Computed values

| Compound | Symmetry | Method | Result |
|---|---|---|---|
| trigonal palladium ditelluride | P-3m1, no. 164 | PBE | unit cell volume (3 atoms) 76.88 Å³ |
| hexagonal GeHf4InN2 | P-6m2, no. 187 | HSE06 | unit cell volume 127.8 Å³; number of atoms in the cell 8 |
| cubic F6Ga2MoNa | Fm-3m, no. 225 | PBEsol | unit cell volume 595.9 Å³; number of atoms in the cell 40 |
| BaCa2S3 | Immm | HSE06 | unit cell volume (Z = 2) 318.0 Å³; volume per atom 26.50 Å³ |